Simulation summary

Q: What does r2SCAN meta-GGA give for As1 Ni4 P3 Y2 (P-4m2)?
A: The absorption cross section per unit volume of a small sphere in water from 400 to 700 nm is 16 μm²/μm³ and the absorption cross section per unit volume of a small sphere in water from 700 to 1350 nm is 7.2 μm²/μm³.

Q: What does r2SCAN with HSE06 band edges give for Li at the Ca position (Li_{Ca}) in grossular garnet Ca3Al2Si3O12 (in the growth that favours it most) (remark: further charges may be stable)?
A: The ΔE_f(q = 0) with the Fermi energy at the VBM is 1.70 eV and the ΔE_f(q = -1) with the Fermi energy at the VBM is 3.46 eV.

Task: estimate the BEEF-vdW result for C1 Mg1 Sc2 Sn1 (P4/mmm).
Answer: K_0 90 GPa

Q: What does r2SCAN + SOC give for V2Pt9Au (P4/mmm)?
A: The V orbital moment for magnetization along the c axis is 0.072 μB and the orbital magnetic moment of vanadium with spins along the a axis is 0.061 μB.

Q: What does mBEEF give for Sr3Pt4Ge2 (C2/m)?
A: The DOS within ~0.4 eV of E_F is 0.408 states/eV per atom.

Task: estimate the r2SCAN + SOC result for mobile electrons in Ca1 Cd2 P2 (P-3m1).
Answer: (PF/τ)_max (300 K) 16 ×10¹⁰ W/(m K² s), (PF/τ)_max (600 K) 54 ×10¹⁰ W/(m K² s) and (PF/τ)_max (900 K) 95 ×10¹⁰ W/(m K² s)

Q: What does rVV10 give for ScInSb2S6 (R3m) (+3% biaxial strain in the (0001) plane)?
A: The min. optical phonon freq. at Γ (imag. as negative) is -45.66 cm^-1.

Q: What does r2SCAN shifted to the HSE06 gap give for As1 O5 Sb1 (C2/c)?
A: The static index of refraction (electronic only) is 1.80, the ε_∞ is 3.23, the n at 589 nm is 1.83, the Δn (long-wavelength limit) is 0.034, the Δn(589 nm) is 0.037 and the constringence is 37.